Within DFT (r2SCAN), Pd3PtGa4 in R3, No. 146 is found to have a calculated band gap with spin-orbit coupling of 0.00 eV.
Cu2Si in C2/m was studied in DFT (r2SCAN), where its unscreened plasma energy of free electrons equals 6.34 eV, its least unscreened plasma energy over polarisations equals 5.53 eV, its lowest plasmon equals 18.19 eV, its plasmonic quality −ε1/ε2 at 633 nm equals 0.25, its sunlight absorbed by an opaque piece equals 33 % and its daylight through a 10 nm film equals 18 %.
LiInI4 in P21/c was studied in r²SCAN shifted to the HSE06 gap + spin-orbit coupling, where its refractive index at long wavelengths equals 2.09, its electronic permittivity equals 4.36, its refractive index at 589 nm equals 2.20, its birefringence at long wavelengths equals 0.088, its birefringence at 589 nm equals 0.110 and its Abbe number equals 11.
Mobile electrons in tetragonal BaO2 in I4/mmm, No. 139 was studied in PBEsol on HSE06 bands, where its highest phonon energy equals 110 meV.
MgLi2SnTe4 in I-4, No. 82 (at 1 GPa) was studied in hybrid DFT (HSE06), where its change in volume equals -3.644 %.
Ta2MoPt in P4/mmm, No. 123 was studied in r²SCAN+SOC, where its density of states within about 0.2 eV of the Fermi level equals 0.812 states/eV per atom and its mean Fermi velocity equals 3.898 10⁵ m/s.
BaSrAg2P2 in P-3m1 was studied in DFT-PBEsol, where its lowest optical phonon at the zone centre (negative if imaginary) equals 77.50 cm⁻¹.
Within rVV10, Hf2MnFeIr2Al2 in P-4m2 is found to have an orbital moment of the most magnetic element of 0.076 μB, a Poisson's ratio (Hill average) of 0.308, a longitudinal speed of sound in a polycrystal of 4.958 km/s, a transverse speed of sound in a polycrystal of 2.610 km/s and an elastic Debye temperature of 351.1 K.
Within DFT (r2SCAN), Sc4Ir7Ge6 in Im-3m, No. 229 is found to have a states at the Fermi level of 0.38 per eV per atom.
Within r²SCAN+D3(BJ), BiSbSeTe2 in P2/m, No. 10 (-1.5% uniaxial strain along [010]) (remark: without LO-TO splitting) is found to have a highest zone-center phonon of 174 cm-1.
Within DFT (r2SCAN), SnIrTe in P2_1/c, No. 14 is found to have a magnetic moment of 0.00 μB/atom.
HfSn3O8 in P2 was studied in OFR2, where its hole mass (harmonic mean over directions) equals 2.417 m_e.